crystal, space group, method, result
CeAu2Ge2, C2/m, DFT (r2SCAN), Bader volume averaged over Ce sites 21.7 Å3; Bader volume averaged over Au sites 22.5 Å3; Bader volume averaged over Ge sites 18.3 Å3
Cu2WO4, No. 2, DFT (r2SCAN), Bader volume averaged over Cu sites 13.7 Å3; Bader volume averaged over W sites 9.3 Å3; Bader volume averaged over O sites 12.7 Å3